Calculated properties

PBEsol+DMFT gives the (010) surface of V4NiGa (Cmmm) (6.2 Å film) an electronic specific heat coefficient of 30.126 mJ/(mol K²).
PBEsol+DMFT gives Pt6Rh2Ru (C2/m) an electronic specific heat coefficient of 42.201 mJ/(mol K²).
PBEsol+DMFT gives Cr3Sn (Pm-3n) an electronic specific heat coefficient of 13.004 mJ/(mol K²).
PBEsol+DMFT gives Ir5Cr (Cmmm) an electronic specific heat coefficient of 17.778 mJ/(mol K²).
PBEsol+DMFT gives a (11-20)-oriented surface of ZnCo2Y (R3m) (6.0 Å film) an electronic specific heat coefficient of 38.604 mJ/(mol K²).
PBEsol+DMFT predicts that Al4Au3Co (P-3m1) (on the lattice of CoAu3Sn4) has an electronic specific heat coefficient of 13.240 mJ/(mol K²).
PBEsol+DMFT gives Ni2LaAs2 (I4/mmm) (+1.5% biaxial strain in the (001) plane, other dimensions held) an electronic specific heat coefficient of 6.365 mJ/(mol K²).
PBEsol+DMFT gives TaNiGa (P-6m2) an electronic specific heat coefficient of 7.407 mJ/(mol K²).
PBEsol+DMFT predicts that C40 VSi2 (P6222) has an electronic specific heat coefficient of 6.903 mJ/(mol K²). Experimentally, it has a Sommerfeld coefficient of 6.06 mJ/(mol K²) (low-temperature specific heat).
PBEsol+DMFT gives AgTi2 (I4/mmm) (+1.5% uniaxial strain along [100]) an electronic specific heat coefficient of 4.359 mJ/(mol K²).
PBEsol+DMFT gives ordered Ba0.5Sr0.5FeN3 (Fm-3m) an electronic specific heat coefficient of 16.755 mJ/(mol K²).
PBEsol+DMFT predicts that CoNiB2 (C2/m) has an electronic specific heat coefficient of 6.136 mJ/(mol K²).
PBEsol+DMFT gives HfMn2AsP (P4/mmm) (1 + 1 superlattice) an electronic specific heat coefficient of 12.355 mJ/(mol K²).
PBEsol+DMFT gives AlTi2C MAX phase an electronic specific heat coefficient of 3.304 mJ/(mol K²). In experiments on it, the Sommerfeld coefficient is 4.6 mJ/(mol K²) (MAX phase, low-temperature heat capacity).
PBEsol+DMFT predicts that the (001) surface of NiAuSn2 (Pmmn) (9.0 Å film) has an electronic specific heat coefficient of 5.788 mJ/(mol K²).
PBEsol+DMFT predicts that Ti2WTa3C6 (P-3m1) has an electronic specific heat coefficient of 12.61 mJ/(mol K²).
PBEsol+DMFT gives InPd5P (P4/mmm) (on the lattice of Ni5InP) an electronic specific heat coefficient of 1.932 mJ/(mol K²).
PBEsol+DMFT predicts that TaMoCo4 (P-3m1) has an electronic specific heat coefficient of 40.578 mJ/(mol K²).
PBEsol+DMFT predicts that SnNiCuAg (Pmmm) has an electronic specific heat coefficient of 4.708 mJ/(mol K²).
PBEsol+DMFT predicts that Ni12In2AlGa (I4/mmm) (-2.4% biaxial strain in the (001) plane) has an electronic specific heat coefficient of 89.06 mJ/(mol K²).
PBEsol+DMFT predicts that Pt4Pd3Co2 (C2/m) (on the lattice of Co2Pd3Ni4) has an electronic specific heat coefficient of 80.109 mJ/(mol K²).
PBEsol+DMFT gives Ta2TiN3 (Amm2) an electronic specific heat coefficient of 7.962 mJ/(mol K²).
PBEsol+DMFT predicts that a (0001)-oriented surface of Ni3Ge2 (R-3m) (18.3 Å film) has an electronic specific heat coefficient of 8.275 mJ/(mol K²).
PBEsol+DMFT predicts that Ni5Ru (Pmmn) has an electronic specific heat coefficient of 47.214 mJ/(mol K²).